Formula, Symmetry, Functional, States at the Fermi level [per eV per atom]
HfGa2, Cmmm, r2SCAN, 0.28